Computed values

- K2Ge2Se5 [P21/m, #11]: r2SCAN+rVV10 theoretical electronic band gap 2.32 eV
- BiHfSbO6(10-12) surface [P-31c, #163], terminated by 2 O over O: r2SCAN O surface-atom displacement along the outward normal, referenced to the slab center -0.06 Å
- Bi2O2(TeO3) [Cm]: r2SCAN crystallographic density D_x 7.93 g cm⁻³, energy above the convex hull of competing phases 66 meV/atom, atomisation energy per atom 3.83 eV per atom; vs measured: Bi2O2(TeO3) (smirnite, Aem2): density = 7.78 g/cm³ (specific gravity)
- Mo2NiRh6 [C2/m]: r2SCAN interband ε_2 at 0.5 eV 190, interband ε_2 at 0.75 eV 135, interband ε_2 at 1 eV 81, interband ε_2 at 1.25 eV 71, interband ε_2 at 1.5 eV 62, interband ε_2 at 2 eV 48
- Ni5Pd4 [I4/mmm]: PBEsol electronic mean free path λ at T = 300 K weighted by contribution to the current 65 nm, current polarization (j_maj − j_min)/(j_maj + j_min) 83 %
- Cu6In [P4/mmm]: r2SCAN net spin moment 0.00 μB per atom
- AlSiSe3 [P-31m, #162], Sb replacing Se (Sb_Se): r2SCAN+rVV10 with HSE06 band edges (0/+) charge transition level above the VBM 1.13 eV, (0/+) charge transition level below the CBM 1.38 eV, (-/0) charge transition level above the VBM 1.53 eV, (-/0) charge transition level below the CBM 0.98 eV
- Fe2Co [P-3m1, #164], (0001) plane strained biaxially by +3%: EAM (force field) (remark: without LO-TO splitting) maximum zone-center phonon frequency (no LO-TO splitting) 315 cm-1
- SrCaCdF6 [P-31c, #163]: r2SCAN in-plane (ab) hole effective mass 20 m_0, m_h* (∥ c) 14 m_0
- BaPr2CoS5 [I4/mcm, #140]: r2SCAN m_e* in the ab plane 2.3 m_0, electron effective mass along the c axis 1.7 m_0
- La2CoRh3As4 [P-4m2, #115]: r2SCAN Rh 4d PDOS per atom integrated over occupied states 8.3, rhodium 4d band centre (filled states only, Fermi level at zero) -2.87 eV, As 4s PDOS per atom integrated over occupied states 1.5, arsenic 4s band centre (filled states only, Fermi level at zero) -11.79 eV, As 4p PDOS per atom integrated over occupied states 3.5, arsenic 4p band centre (filled states only, Fermi level at zero) -4.11 eV
- MgGeTeO6 [P-31c], at 300 K: r2SCAN heat-carrier mean free path (median) 45 nm, median group velocity v_g of the heat carriers 3.7 km s⁻¹, τ_median of heat-conducting phonons 10 ps